- Tl2In3Br5 [C2/m]: r2SCAN+rVV10 distance to the convex hull 60 meV per atom, E_coh 2.77 eV per atom, mass density 5.40 g/cm³, ΔH_f (incl. SOC) -0.728 eV per atom
- sodium copper magnesium bromide (Na2CuMgBr5) [Cmc2_1]: r2SCAN+rVV10 average volume per atom 24.9 Å^3/atom
- PtAuBi6 [R-3]: r2SCAN+rVV10 shortest Pt–Bi bond length 2.77 Å, shortest Au–Bi bond length 2.89 Å
- potassium zinc manganese chloride (K2ZnMnCl6) [R-3]: r2SCAN+U electron density-of-states effective mass 0.43 m_e, conduction-band effective DOS at 300 K 7e+18 cm⁻³, energy separation to the next conduction band of the same spin 0.92 eV, effective mass of holes 0.86 m_e, DOS effective mass m*_DOS (holes) 1.8 m_e, effective density of states at the valence band edge at 300 K 6.1e+19 cm⁻³
- ZnRh2In intermetallic [Fm-3m]: HSE lowest q = 0 optical phonon frequency ν_opt (minus sign if imaginary) 177.7 cm⁻¹
- HfCuGa2 intermetallic [P4/mmm]: r²SCAN unscreened free-electron (Drude) plasma energy 5.44 eV, smallest principal Drude plasma energy ħω_p 5.21 eV, lowest plasmon energy 14.78 eV, solar absorptance α_s (opaque) 44 %, visible light transmission (VLT) through a 10 nm film 20 %, width of the energy range where the principal components of Re ε differ in sign 0.00 eV
- cuprous hexafluoroantimonate (CuSbF6) [Fm-3m], Sn(Sb) center, 1 in 4: GGA-PBEsol substitution energy E_sub -0.93 eV
- thulium neptunium nitride (Tm2NpN4) [Pbam]: r²SCAN (remark: 4f levels left out) distance to the convex hull 0.0 meV per atom, mass density 11.15 g/cm³, net non-4f magnetic moment 0.00 μB per formula unit
- La3Au4Al7 [C2/m]: r²SCAN density of states at the Fermi energy including spin-orbit interaction 0.37 per eV per atom
- MgRh3Al2 [P-3m1]: r²SCAN optical reflectivity R at 450 nm 51 %, optical reflectivity R at 550 nm 52 %, optical reflectivity R at 633 nm 55 %, optical reflectivity R at 650 nm 55 %
- Mg3Pt4Ga4 intermetallic [Immm]: r²SCAN density of states at the Fermi energy including spin-orbit interaction 0.37 per eV per atom
- SrPd2In2 intermetallic [Pnma]: r²SCAN average Sr Bader charge 1.42 e, average Pd Bader charge -0.95 e, average In Bader charge 0.23 e
- CaLaSn4 intermetallic [F-43m]: r²SCAN heat of formation -0.42 eV per atom
- ZnFeTi(PO4)3 [R3c], at 300 K: r2SCAN+U κ_lat 1.9 W m⁻¹ K⁻¹, κ_lat without phonon-isotope scattering 1.9 W m⁻¹ K⁻¹, lattice thermal conductivity of a polycrystal with 100 nm grains 1.7 W m⁻¹ K⁻¹, lattice contribution to the thermal diffusivity 0.86 mm²/s, volumetric heat capacity at constant volume 2.26 MJ/(m³ K), anharmonic phonon linewidth as a percentage of phonon frequency (weighted by heat capacity) 4.1
- bismuth(III) telluride (Bi2Te3) [R3m]: r2SCAN+rVV10 1D u_rms(Bi) at 298 K 0.123 Å, 1D u_rms(Te) at 298 K 0.113 Å
- CaAl2Si2-type BaCd2As2 (10-12), outermost layer half a plane of Ba, subsurface Cd: r2SCAN+rVV10 surface energy 0.74 J/m^2